According to r2SCAN + spin-orbit coupling, PNF2 (space group Cmc21) has an energy separation of the spin-split valence bands of 0.00 meV and a CB spin splitting of 0.00 meV.